First-principles data

* monoclinic MgAg$_2$Zn$_2$Ga$_2$ in C2/m: DFT (r2SCAN) quadrupole coupling size (Ga) 24.5 MHz, highest NQR line (Ga) 13.0 MHz
* rhenium (0001) on Sr-ended strontium stannate (010): r2SCAN+rVV10 (remark: this method failed a lab check: a work of adhesion's change between two substrates) work of separation 0.960 J/m², work of adhesion (at most twice the metal's surface energy) 0.962 J/m², contact angle 134 degrees
* HfGa$_3$/3C-SiC (110) metal-semiconductor junction: r2SCAN with HSE06 band edges (remark: this method failed its lab check) electron barrier 0.69 eV, hole barrier 1.54 eV
* triclinic NiCO$_5$ in P1, parallel spin alignment: rVV10 net moment 0.3 μB/atom
* CrPTeS3 in C2/m, at 300 K: r2SCAN+rVV10 lattice thermal conductivity (a) 8.2 W/(m K), lattice thermal conductivity (b) 5.9 W/(m K), lattice thermal conductivity (c) 1.3 W/(m K)
* Ga$_2$Te$_5$ (digallium pentatelluride), ultrathin sheet: N12 ionization energy 4.6 eV
* KBiP₂S₆ in P2₁, holes: r2SCAN + spin-orbit coupling Seebeck coefficient at 900 K (doping 1e+18 per cm³) 760 μV/K, Seebeck coefficient at 900 K (doping 1e+19 per cm³) 562 μV/K, Seebeck coefficient at 900 K (doping 1e+20 per cm³) 364 μV/K, Seebeck coefficient at 900 K (doping 1e+21 per cm³) 176 μV/K
* cubic MgZr$_3$N(111) surface in Pm-3m, top layer half a plane of N, then MgZr$_3$: DFT (r2SCAN) outer atoms move out from slab middle (N) -0.53 Å
* hexagonal Tb$_3$WO$_6$(BO$_3$) in P6$_3$: DFT (r2SCAN) rms displacement along one axis at 0 K (Tb) 0.031 Å, rms displacement along one axis at 0 K (W) 0.026 Å, rms displacement along one axis at 0 K (B) 0.051 Å, rms displacement along one axis at 0 K (O) 0.055 Å
* Hf7ZrO16 in P1, interstitial H, in the growth that favours it most: r2SCAN with HSE06 band edges formation energy with Fermi level at valence band top (charge +1) -1.78 eV, formation energy with Fermi level at valence band top (charge -1) 5.96 eV
* trigonal TiBr$_2$ (titanium dibromide) in P-3m1: LAK (remark: in its own antiferromagnetic order) net moment 0.0 μB/atom
* orthorhombic Ru$_3$Pt in Imm2, +3% [100]/[010] shear strain: DFT (PBEsol) density of states within about 0.2 eV of the Fermi level 1.054 states/eV per atom, mean Fermi velocity 3.913 10⁵ m/s, energy relative to the unstrained cell 4.650 meV/atom, shear stress 3.646 GPa
* Cu2CaGeTe4 in I-42m: DFT (r2SCAN) (remark: doubtful) hole mass (harmonic mean over directions) 0.467 m_e
* film of cubic titanium nitride (100) on cubic MgPd (100), lattice match 3: r2SCAN+rVV10 work of separation 1.88 J/m², shortest distance across 2.20 Å, contact potential -1.73 eV
* trigonal LaScTeO$_6$ in P-31c, p-type transport: HSE06 + spin-orbit coupling Seebeck coefficient at 300 K (doping 1e+18 per cm³) 710 μV/K, Seebeck coefficient at 300 K (doping 1e+19 per cm³) 511 μV/K, Seebeck coefficient at 300 K (doping 1e+20 per cm³) 315 μV/K, Seebeck coefficient at 300 K (doping 1e+21 per cm³) 133 μV/K
* triclinic C$_4$H$_5$BrClN$_3$ in P-1: optB86b-vdW (remark: doubtful: it includes the strain energy of another functional's geometry) energy of formation -0.2 eV/atom
* monoclinic Rb$_2$CdThO$_4$ in P2/m: hybrid DFT (HSE06) computed least direct gap 3.93 eV, computed band gap with spin-orbit coupling 3.47 eV, computed least direct gap with spin-orbit coupling 3.92 eV
* tetragonal SrPd$_2$Sb$_2$ in P4/nmm: hybrid DFT (HSE06) computed band gap 0.0 eV; vs observed: band gap 0 eV (CaBe2Ge2 type, a metal, no gap)
* tetragonal SrCu$_2$ in I4$_1$/amd: DFT (r2SCAN) states at the Fermi level 0.41 per eV per atom
* Mg2MnSbO6 in P1: r2SCAN+U density 5.03 g/cm³, energy above competing phases 30 meV/atom
* triclinic C$_7$H$_{11}$NO$_5$ in P-1: r2SCAN+rVV10 elastic constant (C44) 10.8 GPa, elastic constant (C55) 3.6 GPa, elastic constant (C66) 5.7 GPa, elastic constant (C14) -4.7 GPa, elastic constant (C15) -1.7 GPa, elastic constant (C16) -3.5 GPa
* rhombohedral In$_5$Ga$_2$Sb$_3$As$_4$ in R3m, uniaxially strained by -3.6% along [0001]: CHGNet 0.3.0 (machine-learned potential) energy relative to the unstrained cell 2.296 meV/atom, uniaxial stress, positive in tension -0.584 GPa
* amorphous In51Ge26Si23 oxide: r2SCAN+rVV10 (remark: a learned potential made the glass) Cahill-Pohl minimum thermal conductivity at 300 K 0.87 W/(m K), Cahill-Pohl minimum thermal conductivity at high temperature 0.96 W/(m K), longitudinal speed of sound 4.77 km/s, transverse speed of sound 2.42 km/s
* orthorhombic Sc$_2$CoCuIn$_4$ in Amm2: DFT (r2SCAN) computed band gap 0.0 eV